First-principles data

orthorhombic iridium ditelluride (Pnma, #62); vdW-DF-cx; volume of the conventional unit cell 286.8 Å³; number of formula units Z 4
tetragonal Sc3InAlN5 (I4mm, #107); DFT (PBEsol); cell volume V 220.6 Å³; number of formula units Z 2; volume per atom 11.03 Å³
Ba2CdAl2O6 (C2/m); BEEF-vdW; cell volume 362.4 Å³; number of atoms in the cell 22
RuNiCuAl3 (Amm2); DFT (r2SCAN); conventional cell volume (12 atoms) 151.7 Å³